With PBE+U, we obtain for SrV4O10 [P-1] a total magnetic moment of 2.00 μB/formula unit.
With r2SCAN, we obtain for YAsO4 (yttrium arsenate) [P4/nbm, no. 125] a total magnetic moment of 0.00 μB/formula unit.
Calculations on hafnium titanium nitride (HfTi2N4) [Pnma, no. 62] with r2SCAN yield a total magnetic moment of 0.00 μB/formula unit.
With r2SCAN+U+rVV10, we obtain for FeIrBr6 [P-31c] a total magnetic moment of 0.00 μB/formula unit.
Calculations on chromium niobium oxide (Cr2Nb8O7) [I4/mmm, no. 139] with r2SCAN yield a total magnetic moment of 0.00 μB/formula unit.
Calculations on BaNdMn2O5 [P4/mmm] with r2SCAN (remark: 4f moments left out) yield a total magnetic moment of 0.00 μB/formula unit.
With r2SCAN, we obtain for manganese iron germanide (Mn6Fe5Ge) [Cmmm, no. 65] (remark: another spin order may be lower) a total magnetic moment of 20.19 μB/formula unit.
Calculations on TiWNi6 intermetallic [Pmm2, no. 25] with r2SCAN yield a total magnetic moment of 0.00 μB/formula unit.
Calculations on MnCo7 intermetallic [Fm-3m, no. 225] with HSE03 yield a total magnetic moment of 16.18 μB/formula unit.
With HSE06, we obtain for manganese technetium oxide (MnTcO3) [R32, no. 155] a total magnetic moment of 0.00 μB/formula unit.
Calculations on Sr3SiO [Pnma, no. 62] with r2SCAN+rVV10 yield a total magnetic moment of 0.00 μB/formula unit.
With HSEsol, we obtain for HfCo2Al intermetallic [I4/mmm, no. 139] (remark: another spin order may be lower) a total magnetic moment of 1.0 μB/formula unit.